| Formula | Symmetry | Method | Remark | Total spin moment [μB/formula unit] |
|---|---|---|---|---|
| Ba4Sr3LaO8 | I4/mmm | r²SCAN+rVV10 | - | 0.00 |
| AgCu2PO4 | P1 | r²SCAN+rVV10 | - | 0.09 |
| MoVTe4 | P-6m2 | rev-vdW-DF2 | - | 0.87 |
| AgFePO4 | P2_1/c | r²SCAN | - | 0.00 |
| Hf2ZrVSe8 | P-3m1 | r²SCAN+rVV10 | another spin order may be lower | 1.06 |
| Sm3Ga5HfO14 | P1 | r²SCAN | 4f moments left out | 0.00 |
| KAgO2 | C2/m | r²SCAN | - | 0.00 |
| La8Fe4Ti4As3N12S | P4mm | r²SCAN | - | 0.00 |
| Co3Al | I4/mmm | LDA | another spin order may be lower | 3.67 |
| ZnFeNiO4 | Imma | PBE | - | 0.00 |
| MoSbO4 | Cc | r²SCAN+U | - | 1.00 |
| Ba2MnZn2As2O2 | I4/mmm | AM05 | other calculations of this phase find no net moment | 4.81 |
| BaTaO3 | Pm-3m | r²SCAN+rVV10 | - | 0.00 |
| Co2PtNi | I4/mmm | PBEsol | another spin order may be lower | 4.56 |
| CuGeAsTe | R3m | r²SCAN+rVV10 | - | 0.00 |
| CeCr2B6 | Immm | r²SCAN | - | 0.00 |